Mg₂SiSe₄ (Fd3̄m, #227), at 1.5 gigapascals
functional: PBEsol+U
lowest zone-center optical phonon frequency (negative if imaginary): 63.53 1/cm

Fr2CuAgTiS4 (C222), +1% uniaxial strain along [010]
functional: DFT (r2SCAN)
lowest zone-center optical phonon frequency (negative if imaginary): 19.95 1/cm
orientationally averaged electronic relative permittivity εr,∞: 4.857
direction-averaged n(0): 2.204